* MgCuAs in P4/nmm, at 300 K: r²SCAN a-axis lattice thermal conductivity of a single 100 nm grain 1.4 W m-1 K-1, κL along b in a single 100 nm grain 1.4 W m-1 K-1, single-grain lattice thermal conductivity κl (c axis, 100 nm grain) 1.1 W m-1 K-1
* bismuth manganese trioxide in C2/c, for T = 300 K: r2SCAN+U a-axis lattice thermal conductivity of a single 100 nm grain 2.1 W m-1 K-1, κL along b in a single 100 nm grain 1.9 W m-1 K-1, single-grain lattice thermal conductivity κl (c axis, 100 nm grain) 1.9 W m-1 K-1
* zinc fluorozirconate in R-3, for T = 300 K: r²SCAN a-axis lattice thermal conductivity of a single 100 nm grain 2.3 W m-1 K-1, κL along b in a single 100 nm grain 2.3 W m-1 K-1, single-grain lattice thermal conductivity κl (c axis, 100 nm grain) 2.9 W m-1 K-1
* O22Si4Sr4Ti5 in C2/m, for T = 600 K: r²SCAN a-axis lattice thermal conductivity of a single 100 nm grain 1.9 W m-1 K-1, κL along b in a single 100 nm grain 3.1 W m-1 K-1, single-grain lattice thermal conductivity κl (c axis, 100 nm grain) 1.9 W m-1 K-1